DFT results

r2SCAN+rVV10 run on Au2BaBi2 (P4/nmm) finished: energy above hull (E_hull) = 12 meV atom⁻¹, cohesive energy = 3.55 eV/atom, D(EF) = 0.39 per eV per atom, Sommerfeld constant without mass enhancement = 4.55 mJ/(mol K²), mass density = 11.04 g/cm3, E_form (SOC) = -0.526 eV/atom
r²SCAN run on Pd8V2Zr (C2/m) finished: energy above hull (E_hull) = 56 meV atom⁻¹, cohesive energy = 4.79 eV/atom, D(EF) = 0.70 per eV per atom, Sommerfeld constant without mass enhancement = 18.3 mJ/(mol K²), mass density = 10.36 g/cm3
r²SCAN run on Mn2NiSi (F-43m) finished: energy above hull (E_hull) = 124 meV atom⁻¹, cohesive energy = 4.24 eV/atom, D(EF) = 0.61 per eV per atom, Sommerfeld constant without mass enhancement = 5.76 mJ/(mol K²), mass density = 6.80 g/cm3
r²SCAN run on S8SnZr4 (R-3m) finished: energy above hull (E_hull) = 65 meV atom⁻¹, cohesive energy = 5.41 eV/atom, D(EF) = 0.40 per eV per atom, Sommerfeld constant without mass enhancement = 12.2 mJ/(mol K²), mass density = 3.91 g/cm3, E_form (SOC) = -1.588 eV/atom